Calculated properties

Sn2AuTe in R3m, No. 160 | r2SCAN+rVV10 | unscreened plasma energy of free electrons 6.13 eV | least unscreened plasma energy over polarisations 5.87 eV | lowest plasmon 14.19 eV | plasmonic quality −ε1/ε2 at 633 nm 0.75 | sunlight absorbed by an opaque piece 27 % | daylight through a 10 nm film 17 %
Ga6Sr5O14 in P2_1/c, No. 14, magnesium dopant on a gallium site, Wyckoff position 4e at (0.27, 0.09, 0.75) | r2SCAN with HSE06 band edges | emission width at 300 K (electron capture at charge 0) 0.72 eV